Computed values

Compound; Space group; Method; Result
Ag2InAl; C2/m; r²SCAN; "⟨V_Bader⟩(Ag) 20.4 Å^3; ⟨V_Bader⟩(In) 20.5 Å^3; ⟨V_Bader⟩(Al) 13.4 Å^3"
Al9Fe3Y; C2/m; r²SCAN; "⟨V_Bader⟩(Y) 15.2 Å^3; ⟨V_Bader⟩(Fe) 21.7 Å^3; ⟨V_Bader⟩(Al) 12.8 Å^3"
C12H18ClNO2; P2_1; r2SCAN+rVV10; "⟨V_Bader⟩(C) 9.5 Å^3; ⟨V_Bader⟩(H) 6.1 Å^3; ⟨V_Bader⟩(O) 16.1 Å^3; ⟨V_Bader⟩(N) 12.7 Å^3; ⟨V_Bader⟩(Cl) 33.3 Å^3"
C15H13ClN2OS; P-1; r2SCAN+rVV10; "⟨V_Bader⟩(C) 10.1 Å^3; ⟨V_Bader⟩(H) 6.3 Å^3; ⟨V_Bader⟩(O) 13.9 Å^3; ⟨V_Bader⟩(N) 14.0 Å^3; ⟨V_Bader⟩(S) 32.9 Å^3; ⟨V_Bader⟩(Cl) 31.1 Å^3"